First-principles data

* Li2TaNbO6 [R3]: PBEsol volume of the conventional unit cell (hexagonal axes) 317.1 Å³, number of formula units Z 3
* lacunar spinel V$_4$AlS$_8$ [F-43m]: PBE volume of the conventional unit cell 917.3 Å³, number of atoms in the cell 52
* SrCaHfAlO6 [F-43m]: rVV10 volume of the conventional unit cell 497.5 Å³, number of atoms in the cell 40
* cubic boron monophosphide [Fm-3m]: GFN1-xTB (tight binding) volume of the conventional unit cell (Z = 4) 84.43 Å³
* 4H-elemental silver: PET-OMat-S (machine-learned potential) volume of the conventional unit cell 71.33 Å³, number of atoms in the cell 4
* orthorhombic AlGaTlP$_3$ [Imm2]: PBEsol volume of the conventional unit cell 267.7 Å³, number of formula units Z 2, volume per atom 22.31 Å³
* cubic indium(I) oxide [Pn-3m]: RPBE volume of the conventional unit cell 139.8 Å³, number of formula units Z 2, volume per atom 23.30 Å³
* Na2ThIn2Pb3 [Imm2]: r2SCAN+rVV10 volume of the conventional unit cell (Z = 2) 437.4 Å³, volume per atom 27.34 Å³
* orthorhombic Zn$_2$Na$_2$CTe [Pmm2]: PBEsol volume of the conventional unit cell 124.8 Å³, number of atoms in the cell 6
* Mn2GeO6 [Cmmm]: r2SCAN volume of the conventional unit cell 331.9 Å³, number of atoms in the cell 36
* MgZrNi2Sb2 [R3m]: r2SCAN volume of the conventional unit cell (hexagonal axes, 18 atoms) 336.6 Å³
* L12 InLa$_3$: PET-OMat-S (machine-learned potential) volume of the conventional unit cell (4 atoms) 130.6 Å³
* TlCu2PdO4 [I4/mmm]: r2SCAN+rVV10 volume of the conventional unit cell (32 atoms) 409.0 Å³, volume per atom 12.78 Å³
* monoclinic Cu$_5$Mn [C2/m]: r2SCAN volume of the conventional unit cell 143.8 Å³, number of atoms in the cell 12, volume per atom 11.98 Å³
* chalcopyrite BeCN$_2$ [I-42d]: HSE06 volume of the conventional unit cell 96.47 Å³, number of formula units Z 4, volume per atom 6.029 Å³
* monoclinic RuNiCr [P2$_1$/m]: r2SCAN volume of the conventional unit cell 73.32 Å³, number of atoms in the cell 6
* VZrC2 [P-6m2]: AM05 volume of the conventional unit cell (Z = 1) 50.87 Å³
* monoclinic NbWSSe$_3$ [C2/m]: rev-vdW-DF2 volume of the conventional unit cell (Z = 4) 494.1 Å³
* KTaF6 [P42/mcm]: r2SCAN volume of the conventional unit cell (16 atoms) 268.2 Å³
* orthorhombic HgCd$_3$O$_4$ [Pmn2$_1$]: PBEsol volume of the conventional unit cell 262.6 Å³, number of formula units Z 2
* orthorhombic SiSn [Pmma]: MS0 volume of the conventional unit cell 107.2 Å³, number of formula units Z 2
* HfN [Immm]: PET-OMAD-S (machine-learned potential) volume of the conventional unit cell 45.47 Å³, number of atoms in the cell 4
* tetragonal ReCa$_2$O$_4$ [I4/mmm]: PBEsol volume of the conventional unit cell (14 atoms) 176.8 Å³
* rhombohedral CdMgS$_2$ [R3m]: r2SCAN volume of the conventional unit cell (hexagonal axes) 287.8 Å³, number of formula units Z 3